Compound, Space group, Theory, Position of the strongest infrared absorption band [cm^-1], Band strength A of the most intense IR absorption [km/mol], Total IR intensity [km/mol], "ω_LO,max [cm^-1]"
Mg₂CdO₃, P-3m1, r2SCAN meta-GGA, 344, 1988, 3766, 647